Simulation summary

Mn5Fe3 [No. 65], (221) surface, terminated by Mn5Fe3 over Mn5Fe3; r2SCAN meta-GGA; work function 4.65 eV